DFT results

1. Tb2Rh3Si5 (C2/c, #15): DFT (r2SCAN) conventional cell volume (40 atoms) 651.2 Å³, volume per atom 16.28 Å³